Calculated properties

Within our DFT code (PBE), Rh on Ru(0001) at 135 °C and 10 Pa with +2% applied strain is found to have a lowest exchange energy with the second layer of 0.42 eV, a barrier of O + H of 1.27 eV, a barrier of OH + H of 0.84 eV and a log10 of the cleaning time in seconds of 1.89.
Within VASP (RPBE), the Pt-terminated Pt/Ni bilayer supported on Ru(0001) at T = 200 °C is found to have a lowest exchange energy with the second layer of 0.29 eV, a M-CO stretch of atop CO of 456 cm⁻¹, a C-O stretch of atop CO of 2074 cm⁻¹, a desorption temperature of 272 K and a CO coverage of 0.007 ML.